Computed values

Compound & Space group & Theory & Result \\
\hline
triclinic CuMg$_2$IrO$_6$ & P1 & r²SCAN & sizes of spin moments (with spin-orbit coupling, Cu) 0.63 μB; sizes of spin moments (with spin-orbit coupling, Ir) 0.84 μB \\
Cu2PuO2(PO4)2 & C2/m & r²SCAN & sizes of spin moments (with spin-orbit coupling, Cu) 0.70 μB; sizes of spin moments (with spin-orbit coupling, Pu) 1.54 μB \\
Ra2Cr2OSe2F2 & I4/mmm & r²SCAN & sizes of spin moments (with spin-orbit coupling, Cr) 3.06 μB \\
hexagonal La$_3$Y$_2$Sb$_3$ & P6$_3$/mcm & r2SCAN+rVV10 & sizes of spin moments (with spin-orbit coupling, Y) 0.32 μB \\
tetragonal Li$_2$YUF$_8$ & I$\bar{4}$ & r2SCAN+U & sizes of spin moments (with spin-orbit coupling, U) 2.43 μB; net spin moment (with spin-orbit coupling) 2.90 μB per formula unit \\
tetragonal Mn$_2$Ni$_2$IrPtAl$_2$ & P$\bar{4}$m2 & r²SCAN & sizes of spin moments (with spin-orbit coupling, Mn) 3.78 μB; sizes of spin moments (with spin-orbit coupling, Ni) 0.76 μB; sizes of spin moments (with spin-orbit coupling, Ir) 0.44 μB; sizes of spin moments (with spin-orbit coupling, Pt) 0.26 μB; net spin moment (with spin-orbit coupling) 9.74 μB per formula unit \\
rhombohedral CsRa$_2$Ni$_2$F$_9$ & R3m & r2SCAN+U & sizes of spin moments (with spin-orbit coupling, Ni) 1.73 μB \\
Na2PbMnBr8 & P2/m & r2SCAN+U+rVV10 & sizes of spin moments (with spin-orbit coupling, Mn) 4.02 μB; sizes of spin moments (with spin-orbit coupling, Br) 0.10 μB; net spin moment (with spin-orbit coupling) 3.19 μB per formula unit \\